Crystal & Space group & Method & Remark & Intrinsic carrier conc. (T = 600 K) [cm^-3] & Intrinsic carrier conc. (T = 900 K) [cm^-3] \\
\hline
VFe4AlSi2 & R-3m & r²SCAN+SOC & The undoped crystal's own electrons and holes change the coefficient by 10 μV/K or more up to 10¹⁸ per cm³ at 600 K and up to 10¹⁹ at 900 K, and the second set's often at heavier doping and lower temperature too. Those values hang on the gap, and on giving electrons and holes the same relaxation time & 9.9e+17 & 1.9e+19 \\